Computed values

AgMnBr₃ (space group C2/m, #12), (010) slab, 12.2 Å thick by HSE → surface energy 0.1 J/m²
Ti5Ga2C3 (space group R-3m), (0001) surface, ending in Ti over C by r²SCAN → work function 4.7 eV
MgNiIr₅CdB₂ (space group P2/m, #10) by HSE → calculated band gap 0.0 eV
wurtzite aluminum nitride (space group P6₃mc, #186) by HSE → calculated smallest direct gap 5.623 eV [experiment: band gap 6.2 eV (wurtzite, 300 K, direct)]